compound  symmetry  theory  result
tetragonal Cs2SrMgI2Br4  No. 139  r²SCAN  unit-cell volume (Z = 2) 790.4 Å³
RhB  P63/mmc  PET-OMAD-S (machine-learned potential)  unit cell volume 39.62 Å³; number of atoms in the cell 4
alpha-magnesium antimonide  -  r2SCAN+rVV10  unit cell volume (Z = 1) 129.6 Å³
trigonal SrV2PdO8  No. 147  r2SCAN+D3(BJ)-ATM  unit cell volume 157.6 Å³; number of atoms in the cell 12
orthorhombic Pb2CdS3  No. 71  MACE-MPA-0 (machine-learned potential)  unit cell volume (Z = 2) 299.7 Å³
cubic K2YRuO6  No. 225  LDA  unit-cell volume (Z = 4) 531.6 Å³; volume per atom 13.29 Å³
hexagonal Zr6IrSb2  No. 189  MACE-MPA-0 (machine-learned potential)  unit cell volume (Z = 1) 195.5 Å³
rhombohedral sodium lanthanum oxide (NaLaO2)  No. 160  r²SCAN  unit cell volume (hexagonal axes) 203.0 Å³; number of atoms in the cell 12
monoclinic Al2AsSb  No. 8  PET-OMAD-S (machine-learned potential)  unit cell volume 207.5 Å³; number of formula units Z 2; volume per atom 25.94 Å³
Sn5Si3Ge2  R3m  GFN1-xTB (tight binding)  unit-cell volume (hexagonal axes) 838.6 Å³; number of formula units Z 3
rhombohedral Hf3Au4  No. 148  r²SCAN  cell volume (hexagonal axes, 42 atoms) 802.9 Å³; volume per atom 19.12 Å³
EuGe2-type calcium disilicide  -  r²SCAN  unit cell volume 64.60 Å³; number of atoms in the cell 3